crystal & space group & functional & unit cell volume (14 atoms) [Å³] & volume per atom [Å³] \\
\hline
PtAgNaH4 & I-4m2 & DFT-PBEsol & 156.5 & 11.18 \\